According to r²SCAN+rVV10 with HSE06 band edges, an As self-interstitial in InAsSe3 (C2/m) (remark: further charges may be stable) has a (0/+) charge transition level above the VBM of 0.83 eV and a (0/+) charge transition level below the CBM of 0.05 eV.
According to HSE06 hybrid DFT, La on Sr's site in Sr6YAl(BO3)6 (R-3) has a (−/+) charge transition level above the VBM of 5.69 eV, a (−/+) charge transition level below the CBM of 1.13 eV, a (3−/−) charge transition level above the VBM of 6.37 eV and a (3−/−) charge transition level below the CBM of 0.45 eV.
At the r²SCAN with HSE06 band edges level, a N monovacancy in YAl7N8 (Cm) (site 2a at 0.7 0 0.01) (remark: further charges may be stable) shows a (−/0) charge transition level above the VBM of 4.23 eV and a (−/0) charge transition level below the CBM of 0.30 eV.
At the HSE06 hybrid DFT level, a Sb dopant on a Ge site in Y4GeO8 (Pnma) shows a (0/+) charge transition level above the VBM of 2.33 eV, a (0/+) charge transition level below the CBM of 2.67 eV, a (−/0) charge transition level above the VBM of 2.36 eV and a (−/0) charge transition level below the CBM of 2.64 eV.
At the HSE06 hybrid DFT level, a Nb self-interstitial in wolframite-type scandium niobate (remark: further charges may be stable) shows a (0/+) charge transition level above the VBM of 4.04 eV, a (0/+) charge transition level below the CBM of 1.17 eV, a (−/0) charge transition level above the VBM of 4.18 eV and a (−/0) charge transition level below the CBM of 1.03 eV.
At the HSE06 hybrid DFT level, Li on Zn's site in Zn3WN4 (Pmn21) (site 2a at 0 0.17 0) shows a (−/0) charge transition level above the VBM of 0.12 eV and a (−/0) charge transition level below the CBM of 3.72 eV.
At the HSE06 hybrid DFT level, Ca vacancy in CaZn2Sb2 (P-3m1) shows a (−/0) charge transition level above the VBM of 0.00 eV, a (−/0) charge transition level below the CBM of 0.50 eV, a (2−/−) charge transition level above the VBM of 0.04 eV and a (2−/−) charge transition level below the CBM of 0.47 eV.
According to r²SCAN with HSE06 band edges, Li on Sr's site in Sr3GaN3 (P63/m) has a (−/0) charge transition level above the VBM of 0.60 eV and a (−/0) charge transition level below the CBM of 0.83 eV.